Crystal & Space group & Theory & Result \\
\hline
calcium magnesium silicide CaMg$_4$Si$_2$ & P4$_2$/mnm, no. 136 & DFT-r2SCAN & avg. Bader vol. (Ca) 15.7 Å3; avg. Bader vol. (Mg) 8.3 Å3; avg. Bader vol. (Si) 47.6 Å3 \\
vanadium tungsten boride V$_3$W$_3$B$_8$ & Pmm2, no. 25 & DFT-r2SCAN & avg. Bader vol. (V) 8.3 Å3; avg. Bader vol. (W) 12.9 Å3; avg. Bader vol. (B) 7.9 Å3 \\
K2CaCuCl5 & Cmc21 & r2SCAN+rVV10 & avg. Bader vol. (K) 20.1 Å3; avg. Bader vol. (Ca) 13.0 Å3; avg. Bader vol. (Cu) 15.4 Å3; avg. Bader vol. (Cl) 31.5 Å3 \\
KPbVCl6 & P312 & r2SCAN+U+rVV10 & avg. Bader vol. (K) 21.7 Å3; avg. Bader vol. (Pb) 24.6 Å3; avg. Bader vol. (V) 9.4 Å3; avg. Bader vol. (Cl) 33.1 Å3 \\
Ba$_3$ZnIn intermetallic & P2$_1$/c, no. 14 & DFT-r2SCAN & avg. Bader vol. (Ba) 42.0 Å3; avg. Bader vol. (Zn) 47.0 Å3; avg. Bader vol. (In) 49.8 Å3 \\
RuBa$_2$O$_2$Se$_2$ & C2/m, no. 12 & DFT-r2SCAN & avg. Bader vol. (Ba) 25.5 Å3; avg. Bader vol. (Ru) 14.4 Å3; avg. Bader vol. (O) 13.8 Å3; avg. Bader vol. (Se) 31.4 Å3 \\
Ag$_3$Te$_2$Cl & P-1, no. 2 & r2SCAN+rVV10 & avg. Bader vol. (Ag) 21.2 Å3; avg. Bader vol. (Te) 31.9 Å3; avg. Bader vol. (Cl) 24.5 Å3 \\
C$_{16}$H$_{14}$CaN$_2$O$_4$ & C2/c, no. 15 & r2SCAN+rVV10 & avg. Bader vol. (Ca) 11.8 Å3; avg. Bader vol. (C) 9.5 Å3; avg. Bader vol. (O) 16.9 Å3; avg. Bader vol. (N) 14.0 Å3; avg. Bader vol. (H) 6.5 Å3 \\
NaTlTe2 & P-6m2 & r2SCAN+rVV10 & avg. Bader vol. (Na) 10.5 Å3; avg. Bader vol. (Tl) 34.0 Å3; avg. Bader vol. (Te) 47.7 Å3 \\
RaPb2Br6 & P-31m & r2SCAN+rVV10 & avg. Bader vol. (Ra) 34.0 Å3; avg. Bader vol. (Pb) 25.2 Å3; avg. Bader vol. (Br) 44.1 Å3 \\
barium lutetium indium sulfide Ba$_2$LuInS$_5$ & Cmc2$_1$, no. 36 & r2SCAN+rVV10 & avg. Bader vol. (Ba) 25.8 Å3; avg. Bader vol. (Lu) 14.2 Å3; avg. Bader vol. (In) 17.9 Å3; avg. Bader vol. (S) 30.2 Å3 \\
Y2Hf2O5S2 & I4/mmm & DFT-r2SCAN & avg. Bader vol. (Y) 13.2 Å3; avg. Bader vol. (Hf) 10.9 Å3; avg. Bader vol. (O) 15.9 Å3; avg. Bader vol. (S) 24.9 Å3 \\
ZnIr$_2$RuMg$_2$Y$_3$ & Amm2, no. 38 & DFT-r2SCAN & avg. Bader vol. (Y) 15.5 Å3; avg. Bader vol. (Mg) 6.7 Å3; avg. Bader vol. (Ru) 34.2 Å3; avg. Bader vol. (Ir) 33.8 Å3; avg. Bader vol. (Zn) 16.8 Å3 \\
cerium gadolinium aluminum oxide CeGdAl$_2$O$_6$ & Imm2, no. 44 & r2SCAN+U & avg. Bader vol. (Ce) 15.8 Å3; avg. Bader vol. (Gd) 13.9 Å3; avg. Bader vol. (Al) 3.1 Å3; avg. Bader vol. (O) 11.6 Å3 \\
yttrium zinc germanide Y$_6$Zn$_5$Ge & Cmmm, no. 65 & DFT-r2SCAN & avg. Bader vol. (Y) 17.4 Å3; avg. Bader vol. (Zn) 26.8 Å3; avg. Bader vol. (Ge) 32.0 Å3 \\
In$_3$Sn intermetallic & C2/m, no. 12 & DFT-r2SCAN & avg. Bader vol. (In) 26.0 Å3; avg. Bader vol. (Sn) 28.4 Å3 \\
WRu$_3$ intermetallic & P6$_3$/mmc, no. 194 & DFT-r2SCAN & avg. Bader vol. (W) 13.2 Å3; avg. Bader vol. (Ru) 14.3 Å3 \\
barium ruthenium iridium boride BaRuIrB$_2$ & I-4m2, no. 119 & DFT-r2SCAN & avg. Bader vol. (Ba) 26.9 Å3; avg. Bader vol. (Ru) 18.2 Å3; avg. Bader vol. (Ir) 20.9 Å3; avg. Bader vol. (B) 12.0 Å3 \\
ytterbium rhenium oxide YbRe$_3$O$_{12}$ & P6$_3$/m, no. 176 & DFT-r2SCAN & avg. Bader vol. (Yb) 11.6 Å3; avg. Bader vol. (Re) 11.8 Å3; avg. Bader vol. (O) 16.6 Å3 \\
Ca$_2$In$_3$Sn$_4$ intermetallic & C2/m, no. 12 & DFT-r2SCAN & avg. Bader vol. (Ca) 14.9 Å3; avg. Bader vol. (In) 28.7 Å3; avg. Bader vol. (Sn) 31.8 Å3 \\
MgAg6Al & P-6m2 & DFT-r2SCAN & avg. Bader vol. (Mg) 6.1 Å3; avg. Bader vol. (Ag) 19.6 Å3; avg. Bader vol. (Al) 12.1 Å3 \\
CuBa$_2$TeO$_6$ & I4/mmm, no. 139 & DFT-r2SCAN & avg. Bader vol. (Ba) 21.4 Å3; avg. Bader vol. (Cu) 9.3 Å3; avg. Bader vol. (Te) 8.4 Å3; avg. Bader vol. (O) 12.6 Å3 \\
BaSr2 & Cmcm & DFT-r2SCAN & avg. Bader vol. (Ba) 55.3 Å3; avg. Bader vol. (Sr) 57.6 Å3 \\
sodium copper oxide NaCu$_3$O$_2$ & Ibam, no. 72 & DFT-r2SCAN & avg. Bader vol. (Na) 7.6 Å3; avg. Bader vol. (Cu) 14.7 Å3; avg. Bader vol. (O) 12.2 Å3 \\
nickel phosphide Ni$_3$P$_2$ & C2/m, no. 12 & DFT-r2SCAN & avg. Bader vol. (Ni) 10.3 Å3; avg. Bader vol. (P) 13.7 Å3 \\
potassium silver aluminum fluoride KAg$_2$AlF$_6$ & R-3, no. 148 & DFT-r2SCAN & avg. Bader vol. (K) 17.9 Å3; avg. Bader vol. (Ag) 20.6 Å3; avg. Bader vol. (Al) 3.0 Å3; avg. Bader vol. (F) 13.5 Å3 \\
double perovskite NbDySr$_2$O$_6$ & - & DFT-r2SCAN & avg. Bader vol. (Sr) 16.5 Å3; avg. Bader vol. (Dy) 13.1 Å3; avg. Bader vol. (Nb) 8.8 Å3; avg. Bader vol. (O) 14.3 Å3 \\
C$_8$H$_{14}$K$_2$O$_{12}$ & P2$_1$/c, no. 14 & r2SCAN+rVV10 & avg. Bader vol. (K) 20.0 Å3; avg. Bader vol. (H) 3.0 Å3; avg. Bader vol. (C) 6.1 Å3; avg. Bader vol. (O) 17.5 Å3 \\
NbRhPtZn & I-4m2 & DFT-r2SCAN & avg. Bader vol. (Nb) 12.5 Å3; avg. Bader vol. (Rh) 16.5 Å3; avg. Bader vol. (Pt) 19.1 Å3; avg. Bader vol. (Zn) 11.4 Å3 \\
K2NaVI6 & R-3 & r2SCAN+U+rVV10 & avg. Bader vol. (K) 24.4 Å3; avg. Bader vol. (Na) 9.9 Å3; avg. Bader vol. (V) 11.7 Å3; avg. Bader vol. (I) 51.4 Å3 \\
rubidium tantalum sulfide Rb$_2$Ta$_3$S$_6$ & Cmc2$_1$, no. 36 & DFT-r2SCAN & avg. Bader vol. (Rb) 26.9 Å3; avg. Bader vol. (Ta) 13.4 Å3; avg. Bader vol. (S) 24.9 Å3 \\
barium gold aluminum germanide BaAu$_2$AlGe & P4/nmm, no. 129 & DFT-r2SCAN & avg. Bader vol. (Ba) 25.1 Å3; avg. Bader vol. (Au) 29.0 Å3; avg. Bader vol. (Al) 10.5 Å3; avg. Bader vol. (Ge) 19.6 Å3 \\